When orthorhombic CuSi2P3 (No. 44) is calculated with HSE06 with spin–orbit coupling, the undoped Seebeck coefficient at 300 K in the density-of-states scattering model is -128 uV/K, the undoped Seebeck coefficient at 600 K in the density-of-states scattering model is -74 uV/K and the undoped Seebeck coefficient at 900 K in the density-of-states scattering model is -40 uV/K.
We ran HSE06 with spin–orbit coupling on orthorhombic SiSe (No. 36) and found that its undoped Seebeck coefficient at 600 K in the density-of-states scattering model is -526 uV/K and its undoped Seebeck coefficient at 900 K in the density-of-states scattering model is -341 uV/K.
We ran r2SCAN with spin–orbit coupling on rhombohedral zinc indium arsenide (Zn4InAs3) (No. 166) (remark: The undoped crystal's own electrons and holes change the coefficient by 10 μV/K or more up to 10²¹ per cm³ at 300 K, up to 10²¹ at 600 K and up to 10²¹ at 900 K, and the second set's often at heavier doping and lower temperature too. Those values, of which some even have their sign reversed, hang on the overlap, and on giving electrons and holes the same relaxation time. r2SCAN can close a real gap. HSE06 gives these bands no gap) and found that its undoped Seebeck coefficient at 300 K in the density-of-states scattering model is -3 uV/K, its undoped Seebeck coefficient at 600 K in the density-of-states scattering model is -6 uV/K and its undoped Seebeck coefficient at 900 K in the density-of-states scattering model is -9 uV/K.
We ran HSE06 with spin–orbit coupling on monoclinic barium calcium gallium phosphide (Ba2CaGa2P4) (No. 12) and found that its undoped Seebeck coefficient at 600 K in the density-of-states scattering model is -689 uV/K and its undoped Seebeck coefficient at 900 K in the density-of-states scattering model is -472 uV/K.
When monoclinic yttrium molybdenum nitride (YMoN3) (No. 11) is calculated with r2SCAN with spin–orbit coupling, the undoped Seebeck coefficient at 900 K in the density-of-states scattering model is -554 uV/K.
When Bi2GeSe4 (R-3m) is calculated with HSE06 with spin–orbit coupling, the undoped Seebeck coefficient at 300 K in the density-of-states scattering model is -218 uV/K, the undoped Seebeck coefficient at 600 K in the density-of-states scattering model is -183 uV/K and the undoped Seebeck coefficient at 900 K in the density-of-states scattering model is -151 uV/K.
When tetragonal LiIrSn4 intermetallic (No. 140) is calculated with HSE06 with spin–orbit coupling, the undoped Seebeck coefficient at 300 K in the density-of-states scattering model is -3 uV/K, the undoped Seebeck coefficient at 600 K in the density-of-states scattering model is 16 uV/K and the undoped Seebeck coefficient at 900 K in the density-of-states scattering model is 33 uV/K.
We ran r2SCAN with spin–orbit coupling on orthorhombic tantalum oxide (TaO2) (No. 61) (remark: The undoped crystal's own electrons and holes change the coefficient by 10 μV/K or more up to 10²¹ per cm³ at 300 K, up to 10²¹ at 600 K and up to 10²¹ at 900 K, and the second set's often at heavier doping and lower temperature too. Those values, of which some even have their sign reversed, hang on the overlap, and on giving electrons and holes the same relaxation time. r2SCAN can close a real gap) and found that its undoped Seebeck coefficient at 300 K in the density-of-states scattering model is -73 uV/K, its undoped Seebeck coefficient at 600 K in the density-of-states scattering model is -78 uV/K and its undoped Seebeck coefficient at 900 K in the density-of-states scattering model is -80 uV/K.
When orthorhombic Ag2SnSeS2 (No. 36) is calculated with HSE06 with spin–orbit coupling, the undoped Seebeck coefficient at 600 K in the density-of-states scattering model is -846 uV/K and the undoped Seebeck coefficient at 900 K in the density-of-states scattering model is -549 uV/K.
When monoclinic barium gallium antimonide (Ba3Ga2Sb4) (No. 12) is calculated with r2SCAN with spin–orbit coupling (remark: The undoped crystal's own electrons and holes change the coefficient by 10 μV/K or more up to 10²⁰ per cm³ at 300 K, up to 10²¹ at 600 K and up to 10²¹ at 900 K, and the second set's often at heavier doping and lower temperature too. Those values, of which some even have their sign reversed, hang on the overlap, and on giving electrons and holes the same relaxation time. r2SCAN can close a real gap. HSE06 gives these bands no gap), the undoped Seebeck coefficient at 300 K in the density-of-states scattering model is -11 uV/K, the undoped Seebeck coefficient at 600 K in the density-of-states scattering model is -36 uV/K and the undoped Seebeck coefficient at 900 K in the density-of-states scattering model is -51 uV/K.
When rhombohedral Bi4Te3Se3 (No. 160) is calculated with HSE06 with spin–orbit coupling, the undoped Seebeck coefficient at 300 K in the density-of-states scattering model is -193 uV/K, the undoped Seebeck coefficient at 600 K in the density-of-states scattering model is -172 uV/K and the undoped Seebeck coefficient at 900 K in the density-of-states scattering model is -143 uV/K.
We ran r2SCAN with spin–orbit coupling on CuAu-ordered CuAlSe2 and found that its undoped Seebeck coefficient at 900 K in the density-of-states scattering model is -841 uV/K.
We ran HSE06 with spin–orbit coupling on orthorhombic mercury cadmium sulfide (HgCd2S3) (No. 36) and found that its undoped Seebeck coefficient at 900 K in the density-of-states scattering model is -880 uV/K.
We ran r2SCAN with spin–orbit coupling on beta-HgS (No. 216) (remark: The undoped crystal's own electrons and holes change the coefficient by 10 μV/K or more up to 10¹⁹ per cm³ at 300 K, up to 10²⁰ at 600 K and up to 10²⁰ at 900 K, and the second set's often at heavier doping and lower temperature too. Those values, of which some even have their sign reversed, hang on the gap, and on giving electrons and holes the same relaxation time. r2SCAN usually makes a gap too narrow. HSE06 gives these bands a gap of 0.37 eV) and found that its undoped Seebeck coefficient at 300 K in the density-of-states scattering model is -98 uV/K, its undoped Seebeck coefficient at 600 K in the density-of-states scattering model is -61 uV/K and its undoped Seebeck coefficient at 900 K in the density-of-states scattering model is -48 uV/K.
We ran r2SCAN with spin–orbit coupling on LaSeF (P-6m2) and found that its undoped Seebeck coefficient at 900 K in the density-of-states scattering model is -820 uV/K.
We ran HSE06 with spin–orbit coupling on triclinic BaAg2SnTeS3 (No. 1) and found that its undoped Seebeck coefficient at 900 K in the density-of-states scattering model is -46 uV/K.
We ran r2SCAN with spin–orbit coupling on Pt5TlAs (P4/mmm) (remark: The undoped crystal's own electrons and holes change the coefficient by 10 μV/K or more up to 10²⁰ per cm³ at 300 K, up to 10²¹ at 600 K and up to 10²¹ at 900 K, and the second set's often at heavier doping and lower temperature too. Those values, of which some even have their sign reversed, hang on the overlap, and on giving electrons and holes the same relaxation time. r2SCAN can close a real gap. HSE06 gives these bands no gap) and found that its undoped Seebeck coefficient at 300 K in the density-of-states scattering model is 0 uV/K, its undoped Seebeck coefficient at 600 K in the density-of-states scattering model is 5 uV/K and its undoped Seebeck coefficient at 900 K in the density-of-states scattering model is 6 uV/K.
When monoclinic barium arsenide (BaAs2) (No. 7) is calculated with HSE06 with spin–orbit coupling, the undoped Seebeck coefficient at 600 K in the density-of-states scattering model is -657 uV/K and the undoped Seebeck coefficient at 900 K in the density-of-states scattering model is -432 uV/K.
We ran r2SCAN with spin–orbit coupling on orthorhombic CuGaSeS (No. 24) (remark: The undoped crystal's own electrons and holes change the coefficient by 10 μV/K or more up to 10¹⁸ per cm³ at 900 K, and the second set's often at heavier doping and lower temperature too. Those values hang on the gap, and on giving electrons and holes the same relaxation time. r2SCAN usually makes a gap too narrow. HSE06 gives these bands a gap of 1.72 eV) and found that its undoped Seebeck coefficient at 600 K in the density-of-states scattering model is -749 uV/K and its undoped Seebeck coefficient at 900 K in the density-of-states scattering model is -484 uV/K.
We ran r2SCAN with spin–orbit coupling on BaLaCuTeSe2 (Cmcm) (remark: The undoped crystal's own electrons and holes change the coefficient by 10 μV/K or more up to 10¹⁸ per cm³ at 900 K, and the second set's often at heavier doping and lower temperature too. Those values hang on the gap, and on giving electrons and holes the same relaxation time. r2SCAN usually makes a gap too narrow. HSE06 gives these bands a gap of 1.56 eV) and found that its undoped Seebeck coefficient at 600 K in the density-of-states scattering model is -517 uV/K and its undoped Seebeck coefficient at 900 K in the density-of-states scattering model is -482 uV/K.
When monoclinic Ca2Bi2O2Se3 (No. 12) is calculated with r2SCAN with spin–orbit coupling (remark: The undoped crystal's own electrons and holes change the coefficient by 10 μV/K or more up to 10¹⁸ per cm³ at 900 K, and the second set's often at heavier doping and lower temperature too. Those values hang on the gap, and on giving electrons and holes the same relaxation time. r2SCAN usually makes a gap too narrow. HSE06 gives these bands a gap of 0.97 eV), the undoped Seebeck coefficient at 600 K in the density-of-states scattering model is 593 uV/K and the undoped Seebeck coefficient at 900 K in the density-of-states scattering model is 413 uV/K.
We ran r2SCAN with spin–orbit coupling on RhSb2 (P21/c) (remark: The undoped crystal's own electrons and holes change the coefficient by 10 μV/K or more up to 10¹⁹ per cm³ at 300 K, up to 10²⁰ at 600 K and up to 10²⁰ at 900 K, and the second set's often at heavier doping and lower temperature too. Those values, of which some even have their sign reversed, hang on the gap, and on giving electrons and holes the same relaxation time. HSE06 gives these bands a gap of 0.14 eV) and found that its undoped Seebeck coefficient at 300 K in the density-of-states scattering model is 44 uV/K, its undoped Seebeck coefficient at 600 K in the density-of-states scattering model is 69 uV/K and its undoped Seebeck coefficient at 900 K in the density-of-states scattering model is 55 uV/K.
We ran r2SCAN with spin–orbit coupling on rhombohedral Zn5Se4S (No. 160) and found that its undoped Seebeck coefficient at 900 K in the density-of-states scattering model is -997 uV/K.
When rhombohedral InGeTe3 (No. 148) is calculated with HSE06 with spin–orbit coupling, the undoped Seebeck coefficient at 600 K in the density-of-states scattering model is -267 uV/K and the undoped Seebeck coefficient at 900 K in the density-of-states scattering model is -159 uV/K.
We ran r2SCAN with spin–orbit coupling on cubic RhAsSe (No. 198) (remark: The undoped crystal's own electrons and holes change the coefficient by 10 μV/K or more up to 10¹⁸ per cm³ at 900 K, and the second set's often at heavier doping and lower temperature too. Those values hang on the gap, and on giving electrons and holes the same relaxation time. r2SCAN usually makes a gap too narrow. HSE06 gives these bands a gap of 1.47 eV) and found that its undoped Seebeck coefficient at 600 K in the density-of-states scattering model is 460 uV/K and its undoped Seebeck coefficient at 900 K in the density-of-states scattering model is 341 uV/K.
We ran r2SCAN with spin–orbit coupling on trigonal bismuth indium tungsten oxide (BiInWO6) (No. 163) and found that its undoped Seebeck coefficient at 900 K in the density-of-states scattering model is 627 uV/K.
We ran HSE06 with spin–orbit coupling on triclinic BaAg2GeTe3S (No. 1) and found that its undoped Seebeck coefficient at 300 K in the density-of-states scattering model is -319 uV/K, its undoped Seebeck coefficient at 600 K in the density-of-states scattering model is -192 uV/K and its undoped Seebeck coefficient at 900 K in the density-of-states scattering model is -140 uV/K.
We ran r2SCAN with spin–orbit coupling on HgCd2Te2Se (Cmc21) (remark: The undoped crystal's own electrons and holes change the coefficient by 10 μV/K or more up to 10¹⁸ per cm³ at 600 K and up to 10¹⁹ at 900 K, and the second set's often at heavier doping and lower temperature too. Those values, of which some even have their sign reversed, hang on the gap, and on giving electrons and holes the same relaxation time. r2SCAN usually makes a gap too narrow. HSE06 gives these bands a gap of 0.78 eV) and found that its undoped Seebeck coefficient at 300 K in the density-of-states scattering model is -715 uV/K, its undoped Seebeck coefficient at 600 K in the density-of-states scattering model is -341 uV/K and its undoped Seebeck coefficient at 900 K in the density-of-states scattering model is -221 uV/K.
When LaP5 (P21/m) is calculated with HSE06 with spin–orbit coupling, the undoped Seebeck coefficient at 300 K in the density-of-states scattering model is 110 uV/K, the undoped Seebeck coefficient at 600 K in the density-of-states scattering model is -99 uV/K and the undoped Seebeck coefficient at 900 K in the density-of-states scattering model is -103 uV/K.
When ZrTe (P-6m2) is calculated with r2SCAN with spin–orbit coupling (remark: The undoped crystal's own electrons and holes change the coefficient by 10 μV/K or more up to 10²⁰ per cm³ at 300 K, up to 10²⁰ at 600 K and up to 10²¹ at 900 K, and the second set's often at heavier doping and lower temperature too. Those values hang on the overlap, and on giving electrons and holes the same relaxation time. r2SCAN can close a real gap. HSE06 gives these bands no gap), the undoped Seebeck coefficient at 300 K in the density-of-states scattering model is 67 uV/K, the undoped Seebeck coefficient at 600 K in the density-of-states scattering model is 61 uV/K and the undoped Seebeck coefficient at 900 K in the density-of-states scattering model is 53 uV/K.
We ran HSE06 with spin–orbit coupling on hexagonal YMgIn intermetallic (No. 189) and found that its undoped Seebeck coefficient at 300 K in the density-of-states scattering model is 13 uV/K, its undoped Seebeck coefficient at 600 K in the density-of-states scattering model is 15 uV/K and its undoped Seebeck coefficient at 900 K in the density-of-states scattering model is 14 uV/K.
When orthorhombic titanium palladium germanide (TiPdGe) (No. 62) is calculated with r2SCAN with spin–orbit coupling (remark: The undoped crystal's own electrons and holes change the coefficient by 10 μV/K or more up to 10²⁰ per cm³ at 300 K, up to 10²¹ at 600 K and up to 10²¹ at 900 K, and the second set's often at heavier doping and lower temperature too. Those values hang on the overlap, and on giving electrons and holes the same relaxation time. HSE06 gives these bands no gap), the undoped Seebeck coefficient at 300 K in the density-of-states scattering model is -28 uV/K, the undoped Seebeck coefficient at 600 K in the density-of-states scattering model is -24 uV/K and the undoped Seebeck coefficient at 900 K in the density-of-states scattering model is -12 uV/K.